Computed values

Q: What does r²SCAN+rVV10 give for monoclinic rubidium tin trichloride [P2_1]?
A: The magnetic moment per formula unit is 0.00 μB.

Q: What does DFT (r2SCAN) give for monoclinic P4TiW [Cm]?
A: The magnetic moment per formula unit is 0.00 μB.